[r2SCAN] SrAgAs (P63/mmc): S_298.15 = 127.92 J/(mol K)
[r2SCAN] cubic ScTiFe4 intermetallic (F-43m): energy above the ground-state hull = 0.0 meV/atom, energy of cohesion = 4.78 eV/atom, density of states at the Fermi energy = 0.41 per eV per atom, Sommerfeld constant without mass enhancement = 5.76 mJ/(mol K²), density = 6.27 g/cm^3
[r²SCAN+rVV10] monoclinic potassium lithium copper chloride (K2LiCu2Cl6) (C2/m): energy above the ground-state hull = 57 meV/atom, energy of cohesion = 3.30 eV/atom, density of states at the Fermi energy = 0.44 per eV per atom, Sommerfeld constant without mass enhancement = 11.4 mJ/(mol K²), density = 2.66 g/cm^3
[PBEsol+DMFT] Hf2Co6B, (111) film, about 9 Å thick (on the ordered crystal's own axes), with Ni for the outermost Co: linear specific heat coefficient γ = 24.966 mJ/(mol K²)
[r2SCAN] tetragonal Zr2MnCu intermetallic (P4/mmm): energy above the ground-state hull = 69 meV/atom, energy of cohesion = 4.71 eV/atom, density of states at the Fermi energy = 0.71 per eV per atom, Sommerfeld constant without mass enhancement = 6.72 mJ/(mol K²), density = 6.89 g/cm^3
[PBEsol+DMFT] orthorhombic tantalum nickel phosphide (TaNiP) (Pnma): linear specific heat coefficient γ = 0.867 mJ/(mol K²)
[PET-OMat, harmonic, on a structure that the potential relaxed and DFT didn't] AgFeO(SeO3) (P21/c): upper edge divided by lower edge of the lowest-frequency gap in the phonon spectrum computed with a machine-learning force field (1 without a gap) = 1, zero-point energy from a machine-learned potential = 56.5 meV/atom, harmonic lattice entropy at 298 K from ML force field phonons = 174.3 J/(mol K)
[r²SCAN+rVV10, harmonic] CsZnScS3 (Cmcm): ratio of the frequencies just above and just below the lowest phonon gap in r2SCAN (1 for a gapless spectrum) = 1, zero-point energy (r2SCAN) = 35.1 meV/atom, DFT (r2SCAN) vibrational entropy at T = 298 K = 195.6 J/(mol K)
[PBEsol+DMFT] V2GaO6 (C2/m): linear specific heat coefficient γ = 28.089 mJ/(mol K²)
[r2SCAN] Cu6Sn5 with 2 of 12 Cu atoms replaced by Pt: relative formation volume = -6.10 %, ΔfH = -0.163 eV/atom, E(compound) − E(competing phases) = 0.0083 eV/atom
[r2SCAN] Pd3Sn2Sb (Cmcm): energy above the ground-state hull = 4 meV/atom, energy of cohesion = 4.04 eV/atom, density of states at the Fermi energy = 0.47 per eV per atom, Sommerfeld constant without mass enhancement = 6.60 mJ/(mol K²), density = 9.28 g/cm^3, formation energy with SOC = -0.471 eV/atom
[r2SCAN] tetragonal calcium copper gallium silicide (Ca2Cu3Ga4Si) (P-4m2): energy above the ground-state hull = 59 meV/atom, energy of cohesion = 3.54 eV/atom, density of states at the Fermi energy = 0.35 per eV per atom, Sommerfeld constant without mass enhancement = 8.2 mJ/(mol K²), density = 5.50 g/cm^3
[r²SCAN+rVV10] PbFCl-type barium fluoride iodide (BaIF): heat capacity at 50 K and constant volume = 34.5 J/(mol K), heat capacity at 100 K and constant volume = 55.8 J/(mol K), heat capacity at 200 K and constant volume = 68.7 J/(mol K), heat capacity at 298 K and constant volume = 72.0 J/(mol K), heat capacity at 600 K and constant volume = 74.1 J/(mol K), heat capacity at 1000 K and constant volume = 74.7 J/(mol K)
[PBEsol+DMFT] Zr2Ti2PbGa (I4mm): linear specific heat coefficient γ = 31.002 mJ/(mol K²)
[PBEsol+DMFT] monoclinic V2OH4 (C2/m): linear specific heat coefficient γ = 14.826 mJ/(mol K²)
[r²SCAN+rVV10] monoclinic Ba2SbAs (Cm): energy above the ground-state hull = 71 meV/atom, energy of cohesion = 3.78 eV/atom, density of states at the Fermi energy = 0.02 per eV per atom, Sommerfeld constant without mass enhancement = 0.24 mJ/(mol K²), density = 5.39 g/cm^3, formation energy with SOC = -1.202 eV/atom
[r2SCAN] monoclinic zirconium nickel silicide (Zr4NiSi4) (C2/m): energy above the ground-state hull = 7 meV/atom, energy of cohesion = 6.09 eV/atom, density of states at the Fermi energy = 0.56 per eV per atom, Sommerfeld constant without mass enhancement = 11.88 mJ/(mol K²), density = 5.92 g/cm^3
[PBEsol+DMFT] monoclinic palladium telluride (PdTe5) (P2/m): linear specific heat coefficient γ = 5.952 mJ/(mol K²)
[r²SCAN+rVV10] orthorhombic CeTh3Bi4 intermetallic (Cmmm): energy above the ground-state hull = 8 meV/atom, energy of cohesion = 5.05 eV/atom, density of states at the Fermi energy = 0.71 per eV per atom, Sommerfeld constant without mass enhancement = 13.28 mJ/(mol K²), density = 10.2 g/cm^3
[r2SCAN] tetragonal chromium manganese iron nitride (Cr2MnFeN) (P4/mmm): energy above the ground-state hull = 163 meV/atom, energy of cohesion = 4.11 eV/atom, density of states at the Fermi energy = 0.48 per eV per atom, Sommerfeld constant without mass enhancement = 5.60 mJ/(mol K²), density = 6.56 g/cm^3
[PBEsol+DMFT] Ti2I3Br3 (Amm2): linear specific heat coefficient γ = 46.696 mJ/(mol K²)
[r²SCAN+U] V4O7F5 (P1): heat capacity at 50 K and constant volume = 38 J/(mol K), heat capacity at 100 K and constant volume = 122 J/(mol K), heat capacity at 200 K and constant volume = 238 J/(mol K), heat capacity at 298 K and constant volume = 298 J/(mol K), heat capacity at 600 K and constant volume = 365 J/(mol K), heat capacity at 1000 K and constant volume = 386 J/(mol K)
[r2SCAN] orthorhombic SrPtZn2Ga intermetallic (Imm2): energy above the ground-state hull = 78 meV/atom, energy of cohesion = 3.20 eV/atom, density of states at the Fermi energy = 0.38 per eV per atom, Sommerfeld constant without mass enhancement = 4.45 mJ/(mol K²), density = 8.06 g/cm^3, formation energy with SOC = -0.532 eV/atom
[a learned potential, harmonic, at constant volume, on a structure that the potential relaxed and DFT didn't] orthorhombic sodium tin iodide (NaSn2I5) (Cmcm): MLIP harmonic CV(298 K) = 196.8 J/(mol K)